First-principles data

## trigonal Sb$_4$Te$_5$ (P$\bar{3}$m1)
r²SCAN results
spin polarization P of the electric current (P < 0 for minority spin): 0.00 %
minimum plasma frequency over all directions: 5.02 eV
ħω_p (largest principal component): 6.49 eV
ρ × λ: 13.3 10⁻¹⁶ Ω m²
resistivity × electron MFP, best axis: 11.8 10⁻¹⁶ Ω m²
(ρλ)_max (worst axis): 17.8 10⁻¹⁶ Ω m²

## rhombohedral In$_3$Te$_4$ (R$\bar{3}$m)
r²SCAN results
spin polarization P of the electric current (P < 0 for minority spin): 0.00 %
minimum plasma frequency over all directions: 1.94 eV
ħω_p (largest principal component): 3.69 eV
ρ × λ: 39.3 10⁻¹⁶ Ω m²
resistivity × electron MFP, best axis: 30.5 10⁻¹⁶ Ω m²
(ρλ)_max (worst axis): 94.2 10⁻¹⁶ Ω m²

## cubic Rb$_2$HgAsI$_6$ (Fm$\bar{3}$m)
r2SCAN+rVV10 results
spin polarization P of the electric current (P < 0 for minority spin): 0.00 %
Fermi velocity (RMS average): 7.57 10⁵ m/s
minimum plasma frequency over all directions: 2.77 eV
ρ × λ: 51.1 10⁻¹⁶ Ω m²
resistivity × electron MFP, best axis: 51.1 10⁻¹⁶ Ω m²
(ρλ)_max (worst axis): 51.1 10⁻¹⁶ Ω m²

## LiCo2S4 (Fd-3m)
r²SCAN results
spin polarization P of the electric current (P < 0 for minority spin): 0.00 %
minimum plasma frequency over all directions: 2.02 eV
ħω_p (largest principal component): 2.02 eV
ρ × λ: 21.8 10⁻¹⁶ Ω m²
resistivity × electron MFP, best axis: 21.8 10⁻¹⁶ Ω m²
(ρλ)_max (worst axis): 21.8 10⁻¹⁶ Ω m²

## orthorhombic Ac$_2$Sb$_3$S$_2$ (Cmcm)
r²SCAN results
spin polarization P of the electric current (P < 0 for minority spin): 0.00 %
ħω_p (largest principal component): 5.27 eV
ρ × λ: 30.5 10⁻¹⁶ Ω m²
resistivity × electron MFP, best axis: 19.5 10⁻¹⁶ Ω m²
Fermi velocity (RMS average): 9.60 10⁵ m/s
ω$_p$ (E ∥ a): 5.06 eV

## tetragonal MoO$_2$F (P4/mmm)
r2SCAN+rVV10 results
spin polarization P of the electric current (P < 0 for minority spin): 0.00 %
Fermi velocity (RMS average): 8.17 10⁵ m/s
minimum plasma frequency over all directions: 0.22 eV
ρ × λ: 20.0 10⁻¹⁶ Ω m²
resistivity × electron MFP, best axis: 13.3 10⁻¹⁶ Ω m²
ω$_p$ (E ∥ a): 5.49 eV

## cubic NaIr$_4$Sb$_{12}$ (Im$\bar{3}$)
r²SCAN results
spin polarization P of the electric current (P < 0 for minority spin): 0.00 %
minimum plasma frequency over all directions: 1.80 eV
ħω_p (largest principal component): 1.80 eV
ρ × λ: 52.4 10⁻¹⁶ Ω m²
resistivity × electron MFP, best axis: 52.4 10⁻¹⁶ Ω m²
(ρλ)_max (worst axis): 52.4 10⁻¹⁶ Ω m²

## Ti4N (Cmmm)
r²SCAN results
spin polarization P of the electric current (P < 0 for minority spin): 0.00 %
minimum plasma frequency over all directions: 2.21 eV
ħω_p (largest principal component): 3.45 eV
ρ × λ: 19.8 10⁻¹⁶ Ω m²
resistivity × electron MFP, best axis: 12.4 10⁻¹⁶ Ω m²
(ρλ)_max (worst axis): 29.7 10⁻¹⁶ Ω m²